Within r²SCAN+U, MnGa2WO8 [Cmmm] is found to have a vib. entropy (50 K) of 11 J/(mol K), a vib. entropy (100 K) of 43 J/(mol K), a vib. entropy (200 K) of 125 J/(mol K), a vib. entropy (298 K) of 202 J/(mol K), a vib. entropy (600 K) of 376 J/(mol K) and a vib. entropy (1000 K) of 520 J/(mol K).
the Ba-Pd-Au compound Ba2PdAu [Fm-3m, no. 225] was studied in r2SCAN, where its energy above the hull (EAH) equals 40 meV per atom, its cohesion energy equals 3.55 eV atom⁻¹, its density of states at the Fermi level equals 0.48 per eV per atom, its γ_band equals 4.56 mJ/(mol K²), its ρ_calc equals 7.93 g/cm3 and its DFT+SOC formation energy equals -0.640 eV atom⁻¹.
ordered YAs0.25P0.75 [Cmmm, no. 65] was studied in r2SCAN, where its energy above the hull (EAH) equals 4 meV per atom, its cohesion energy equals 5.54 eV atom⁻¹, its density of states at the Fermi level equals 0.07 per eV per atom, its γ_band equals 0.34 mJ/(mol K²) and its ρ_calc equals 4.65 g/cm3.
NiInTeO6 [P42nm] was studied in r²SCAN+U, where its heat capacity at constant volume (50 K) equals 21.6 J/(mol K), its heat capacity at constant volume (100 K) equals 64.8 J/(mol K), its heat capacity at constant volume (200 K) equals 130.5 J/(mol K), its heat capacity at constant volume (298 K) equals 167.4 J/(mol K), its heat capacity at constant volume (600 K) equals 207.0 J/(mol K) and its heat capacity at constant volume (1000 K) equals 217.8 J/(mol K).
Within r²SCAN+U, the magnesium cobalt vanadium oxide Mg2CoV2O8 [Cmce, no. 64] is found to have a heat capacity at constant volume (50 K) of 20 J/(mol K), a heat capacity at constant volume (100 K) of 82 J/(mol K), a heat capacity at constant volume (200 K) of 182 J/(mol K), a heat capacity at constant volume (298 K) of 235 J/(mol K), a heat capacity at constant volume (600 K) of 294 J/(mol K) and a heat capacity at constant volume (1000 K) of 312 J/(mol K).
Within r2SCAN, MgAl(HPO4)(PO4)·2H2O [P21, no. 4] is found to have a vib. entropy (50 K) of 13 J/(mol K), a vib. entropy (100 K) of 59 J/(mol K), a vib. entropy (200 K) of 160 J/(mol K), a vib. entropy (298 K) of 253 J/(mol K), a vib. entropy (600 K) of 473 J/(mol K) and a vib. entropy (1000 K) of 671 J/(mol K).
the calcium titanium oxide Ca2Ti3O8 [C2/m, no. 12] was studied in r²SCAN, harmonic, where its r2SCAN ratio of the top to the bottom of the first phonon gap (1 if gapless) equals 1, its zero-point energy (ZPE) calculated with r2SCAN equals 69.1 meV per atom and its harmonic vibrational entropy at 298 K from r2SCAN equals 230 J/(mol K).
Within r2SCAN, Zr3RuRh2Ga3 [P-62m] is found to have an energy above the hull (EAH) of 13 meV per atom, a cohesion energy of 5.57 eV atom⁻¹, a density of states at the Fermi level of 0.54 per eV per atom, a γ_band of 11.52 mJ/(mol K²) and a ρ_calc of 8.68 g/cm3.
Within r²SCAN+U, the barium chromium tantalum oxide Ba2CrTaO6 [Fm-3m, no. 225] is found to have a vib. entropy (50 K) of 13 J/(mol K), a vib. entropy (100 K) of 52 J/(mol K), a vib. entropy (200 K) of 139 J/(mol K), a vib. entropy (298 K) of 212 J/(mol K), a vib. entropy (600 K) of 366 J/(mol K) and a vib. entropy (1000 K) of 488 J/(mol K).
Within r2SCAN, SrNiSi2 [R-3m] is found to have an energy above the hull (EAH) of 0.0 meV per atom, a cohesion energy of 4.52 eV atom⁻¹, a density of states at the Fermi level of 0.29 per eV per atom, a γ_band of 2.72 mJ/(mol K²) and a ρ_calc of 4.44 g/cm3.
Y3CoC4 [Immm] was studied in r2SCAN, where its energy above the hull (EAH) equals 113 meV per atom, its cohesion energy equals 6.26 eV atom⁻¹, its density of states at the Fermi level equals 0.34 per eV per atom, its γ_band equals 6.48 mJ/(mol K²) and its ρ_calc equals 5.60 g/cm3.
V2Pt3 [Immm] (at 6 GPa) was studied in PBEsol+DMFT, where its electronic specific heat coefficient C_el/T equals 12.985 mJ/(mol K²).
Pt2HfO6 [P42/mnm] was studied in r²SCAN, quasi-harmonic to first order, at constant pressure, with the electrons' part, if any, where its heat capacity at constant pressure at 300 K (r2SCAN) equals 164.7 J/(mol K).
Within PBEsol+DMFT, the Co-Ni compound CoNi3 [I4/mmm, no. 139] is found to have an electronic specific heat coefficient C_el/T of 102.80 mJ/(mol K²).
FeZn2Al3Ga3 [P-62m] was studied in PBEsol+DMFT, where its electronic specific heat coefficient C_el/T equals 8.766 mJ/(mol K²).
BaNiO2 [Cmcm] was studied in r²SCAN+U, harmonic, where its ratio of upper to lower edge of the lowest phonon band gap (r2SCAN+U, 1 if no gap) equals 1, its zero-point vibrational energy (ZPVE) calculated with r2SCAN+U equals 55.9 meV per atom and its vibrational entropy at 298 K (r2SCAN+U) equals 98.8 J/(mol K).